Computed values

Crystal	Space group	System	Method	Remark	Result
orthorhombic BaLaAgTeSe2	Cmcm	-	r2SCAN+rVV10 shifted to the HSE06 gap	-	refractive index at long wavelengths 2.58; electronic permittivity 6.63; refractive index at 589 nm 2.83; birefringence at long wavelengths 0.068; birefringence at 589 nm 0.112; onset of direct absorption at 1 per μm 2.56 eV
monoclinic ScHf2As3	C2/m	-	r2SCAN	-	formation energy -1.3 eV/atom
Ba2S3	I41md	-	r2SCAN and r2SCAN+rVV10	-	largest Pockels coefficient 4.88 pm/V; largest n3r 50.2 pm/V; largest n3r over the permittivity along the field 5.05 pm/V
orthorhombic AlS	Imm2	-	r2SCAN	-	energy above hull 74 meV/atom; cohesive energy 4.24 eV/atom; density 2.09 g/cm³
trigonal Eu3Cu2Zn2P4	P-3m1	-	r2SCAN	-	plasma frequency 1.31 eV; rms Fermi velocity 2.36 ×10⁵ m/s; resistivity times mean free path 73.1 ×10⁻¹⁶ Ω m²; lowest plasma frequency 0.65 eV; highest plasma frequency 1.53 eV; resistivity times mean free path along best axis 54.0 ×10⁻¹⁶ Ω m²
monoclinic AgSbSe2	Cm	-	r2SCAN+rVV10	-	permittivity at 633 nm (ε1) -7.3; permittivity at 633 nm (ε2) 20
tetragonal Pd9PtIn2	P4/mmm	-	r2SCAN	-	nearest neighbours (Pd–Pd) 2.78 Å; nearest neighbours (Pd–Pt) 2.78 Å; nearest neighbours (Pd–In) 2.80 Å
monoclinic Cs3Cr2O8H	C2/c	-	r2SCAN	-	nearest neighbours (O–H) 1.21 Å; nearest neighbours (Cr–O) 1.62 Å; nearest neighbours (Cs–O) 3.05 Å
tetragonal Ba2IrO4	I4/mmm	-	r2SCAN	-	share of the equilibrium shape on its main form of face 47 %; elongation of the equilibrium shape 1
hexagonal Pt3Tl2	P63/mmc	-	r2SCAN	-	mean Bader charge (Pt) -0.36 e; mean Bader charge (Tl) 0.55 e
Mo2SeS3	P3m1	reaction: uptake_O2	the RPA on a reaction (on r2SCAN's orbitals)	-	energy given off on taking up O2 by the RPA 3.74 eV per molecule
monoclinic SrAl4O7	C2/c	Na_Al center (site 1 of 2), 1 in every 8 substituted	LDA	doubtful: it includes the strain energy of another functional's geometry	substitution energy 8.7 eV